DFT results

Task: estimate the r2SCAN+rVV10 result for C14H20O6 [P-1].
Answer: distance to the convex hull 150 meV per atom, cohesive energy Ec 4.69 eV/atom and density ρ 1.34 g/cm3

Task: estimate the r2SCAN+rVV10 result for CeRb3Sc2Te6 [C2/m].
Answer: distance to the convex hull 14 meV per atom, cohesive energy Ec 4.05 eV/atom and density ρ 4.85 g/cm3

Task: estimate the DFT (r2SCAN) result for monoclinic KO8W2Y.
Answer: distance to the convex hull 0.0 meV per atom, cohesive energy Ec 6.42 eV/atom, density ρ 6.56 g/cm3 and DFT+SOC formation energy -2.770 eV/atom
As measured, it has a density of 6.5 g/cm³ (single crystal).

Q: What does r2SCAN+rVV10 give for Ce2K2MgSe6 [C2/m]?
A: The distance to the convex hull is 70 meV per atom, the cohesive energy Ec is 4.28 eV/atom and the density ρ is 4.20 g/cm3.

Q: What does r2SCAN+rVV10 give for C12H11IN2S [Cc]?
A: The distance to the convex hull is 228 meV per atom, the cohesive energy Ec is 4.90 eV/atom, the density ρ is 1.88 g/cm3 and the DFT+SOC formation energy is 0.004 eV/atom.

Q: What does r2SCAN+rVV10 give for AuCl2H3Rb6 [C2/m]?
A: The distance to the convex hull is 37 meV per atom, the cohesive energy Ec is 2.44 eV/atom, the density ρ is 3.43 g/cm3 and the DFT+SOC formation energy is -0.895 eV/atom.

Task: estimate the r2SCAN+U result for AgF6HgNi [C2/c].
Answer: distance to the convex hull 55 meV per atom, density ρ 6.40 g/cm3 and DFT+SOC formation energy -1.704 eV/atom

Q: What does DFT (r2SCAN) give for FGdO3Te [P21/m]?
A: The distance to the convex hull is 37 meV per atom, the cohesive energy Ec is 5.22 eV/atom, the density ρ is 5.31 g/cm3 and the DFT+SOC formation energy is -2.593 eV/atom.

Q: What does r2SCAN+rVV10 give for K4P2PtS8 [P-1]?
A: The distance to the convex hull is 0.0 meV per atom, the cohesive energy Ec is 3.76 eV/atom, the density ρ is 2.92 g/cm3 and the DFT+SOC formation energy is -0.986 eV/atom.

Task: estimate the r2SCAN+rVV10 result for KLuS2 [P63/mmc].
Answer: distance to the convex hull 0.0 meV per atom, cohesive energy Ec 5.07 eV/atom and density ρ 4.75 g/cm3

Q: What does r2SCAN+U give for CsK2WF6 [P21/c]?
A: The distance to the convex hull is 37 meV per atom and the density ρ is 4.34 g/cm3.

Q: What does r2SCAN+U give for CuNi2O8P2 [P-1]?
A: The distance to the convex hull is 13 meV per atom and the density ρ is 4.33 g/cm3.

Task: estimate the r2SCAN+rVV10 result for Bi2Cl9Cs2Rb [P321].
Answer: distance to the convex hull 15 meV per atom, cohesive energy Ec 3.15 eV/atom, density ρ 3.94 g/cm3 and DFT+SOC formation energy -1.710 eV/atom

Q: What does DFT (r2SCAN) give for CsCuGeF6 [C2]?
A: The distance to the convex hull is 83 meV per atom, the cohesive energy Ec is 3.99 eV/atom and the density ρ is 3.82 g/cm3.

Q: What does DFT (r2SCAN) give for EuLi2O4Si [I-42m]?
A: The distance to the convex hull is 5 meV per atom, the cohesive energy Ec is 5.53 eV/atom and the density ρ is 4.84 g/cm3.

Q: What does DFT (r2SCAN) give for Li2Cu2TiS4 [I-42m]?
A: The distance to the convex hull is 3 meV per atom, the cohesive energy Ec is 4.21 eV/atom and the density ρ is 3.09 g/cm3.

Task: estimate the DFT (r2SCAN) result for BiErNa2S4 [P2/m] (remark: 4f levels left out).
Answer: distance to the convex hull 3 meV per atom, density ρ 4.96 g/cm3 and DFT+SOC formation energy -1.473 eV/atom

Q: What does DFT (r2SCAN) give for Ge2MgO8Sr3 [P-3m1]?
A: The distance to the convex hull is 19 meV per atom, the cohesive energy Ec is 5.37 eV/atom and the density ρ is 4.91 g/cm3.

Q: What does r2SCAN+rVV10 give for AgBaCeSe3 [Cmcm]?
A: The distance to the convex hull is 0.0 meV per atom, the cohesive energy Ec is 4.80 eV/atom and the density ρ is 6.11 g/cm3.

Task: estimate the DFT (r2SCAN) result for BeN4SrZr2 [Cmcm].
Answer: distance to the convex hull 0.0 meV per atom, cohesive energy Ec 6.20 eV/atom and density ρ 5.67 g/cm3

Q: What does DFT (r2SCAN) give for Bi6CaO20V4 [P-1]?
A: The distance to the convex hull is 0.0 meV per atom, the cohesive energy Ec is 5.05 eV/atom, the density ρ is 6.64 g/cm3 and the DFT+SOC formation energy is -2.010 eV/atom.

Q: What does r2SCAN+rVV10 give for C12H28Cl2CuN4O10 [P-1]?
A: The distance to the convex hull is 443 meV per atom, the cohesive energy Ec is 4.01 eV/atom and the density ρ is 1.89 g/cm3.

Task: estimate the DFT (r2SCAN) result for Mo2NaNpO8 [I-4].
Answer: distance to the convex hull 0.0 meV per atom, cohesive energy Ec 5.84 eV/atom, density ρ 6.03 g/cm3 and DFT+SOC formation energy -2.538 eV/atom

Q: What does r2SCAN+U give for K4InPu3O12 [P-1]?
A: The distance to the convex hull is 51 meV per atom and the density ρ is 6.59 g/cm3.

Q: What does r2SCAN+rVV10 give for DyI6Na3 [C2] (remark: 4f levels left out)?
A: The distance to the convex hull is 9 meV per atom, the density ρ is 4.42 g/cm3 and the DFT+SOC formation energy is -1.501 eV/atom.

Task: estimate the r2SCAN+rVV10 result for CdBr2 [R-3m].
Answer: distance to the convex hull 0.0 meV per atom, cohesive energy Ec 2.48 eV/atom and density ρ 5.24 g/cm3
When CdBr2 (hexagonal) is measured, the density is 5.192 g/cm³.

Q: What does DFT (r2SCAN) give for CuEuS3Sc [Cmcm]?
A: The distance to the convex hull is 0.0 meV per atom, the cohesive energy Ec is 5.01 eV/atom and the density ρ is 5.06 g/cm3.

Task: estimate the r2SCAN+rVV10 result for ordered Hg0.5Cd0.5S [Pnma].
Answer: distance to the convex hull 92 meV per atom, cohesive energy Ec 2.48 eV/atom, density ρ 6.51 g/cm3 and DFT+SOC formation energy -0.425 eV/atom

Q: What does r2SCAN+U+rVV10 give for Br6PuRbTi [Cc]?
A: The distance to the convex hull is 49 meV per atom, the density ρ is 4.34 g/cm3 and the DFT+SOC formation energy is -1.755 eV/atom.

Q: What does r2SCAN+rVV10 give for BaCuSbSe3 [P21/m]?
A: The distance to the convex hull is 47 meV per atom, the cohesive energy Ec is 3.83 eV/atom, the density ρ is 5.76 g/cm3 and the DFT+SOC formation energy is -0.947 eV/atom.

Task: estimate the r2SCAN+rVV10 result for AuCl5S [P21/c].
Answer: distance to the convex hull 0.0 meV per atom, cohesive energy Ec 2.35 eV/atom, density ρ 3.63 g/cm3 and DFT+SOC formation energy -0.434 eV/atom

Task: estimate the r2SCAN+U result for Co(SO4)F [P-1].
Answer: distance to the convex hull 32 meV per atom and density ρ 3.44 g/cm3